DFT results

DFT-PBEsol run on La2PdAg in Amm2, No. 38 finished: unit-cell volume (Z = 2) = 207.8 Å³
DFT-PBE run on NbB2 in Cmmm, No. 65 finished: unit-cell volume = 55.63 Å³, number of formula units Z = 2
DFT-PBEsol run on AlIn3O6 in Cm, No. 8 finished: unit-cell volume = 243.1 Å³, number of formula units Z = 2
DFT-PBEsol run on NbTe in Fm-3m, No. 225 finished: unit-cell volume (Z = 4) = 178.9 Å³
DFT-PBEsol run on MnCoN2 in I-42d, No. 122 finished: unit-cell volume = 148.0 Å³, number of formula units Z = 4, volume per atom = 9.252 Å³
DFT-PBEsol run on CuGePTe in R3m, No. 160 finished: unit-cell volume (hexagonal axes, 12 atoms) = 273.3 Å³, volume per atom = 22.77 Å³
r2SCAN+rVV10 run on CuPtCl4 in C2/c, No. 15 finished: unit-cell volume (24 atoms) = 555.4 Å³, volume per atom = 23.14 Å³
PET-MAD-S 1.6 (machine-learned potential) run on ordered In0.2Ga0.8As in Imm2, No. 44 finished: unit-cell volume (20 atoms) = 477.8 Å³